orthorhombic AlZnAsSe (Pmn21), temperature: 300 / r2SCAN / r2SCAN-BTE phonon thermal conductivity at 300 K, maximised over all directions: 16.07 W/mK / average LTC at 300 K excluding isotope scattering, from r2SCAN Boltzmann transport calculations: 15.63 W/mK / four-phonon contribution to the total scattering rate of heat-carrying phonons at 300 K (BTE, r2SCAN): 10.5 % / phonon mean free path at 50% cumulative lattice thermal conductivity at 300 K (BTE, r2SCAN): 166.7 nm / BTE-calculated LTC along the a axis at 300 K using r2SCAN: 16.07 W/mK / component of the lattice thermal conductivity tensor along b at 300 K (DFT-r2SCAN, BTE): 14.39 W/mK
rhombohedral PtMgO3 (R-3), temperature: 300 / r2SCAN / r2SCAN-BTE phonon thermal conductivity at 300 K, maximised over all directions: 24.83 W/mK / average LTC at 300 K excluding isotope scattering, from r2SCAN Boltzmann transport calculations: 21.37 W/mK / four-phonon contribution to the total scattering rate of heat-carrying phonons at 300 K (BTE, r2SCAN): 4.2 % / phonon mean free path at 50% cumulative lattice thermal conductivity at 300 K (BTE, r2SCAN): 74.1 nm / BTE-calculated LTC along the a axis at 300 K using r2SCAN: 24.83 W/mK / component of the lattice thermal conductivity tensor along b at 300 K (DFT-r2SCAN, BTE): 24.83 W/mK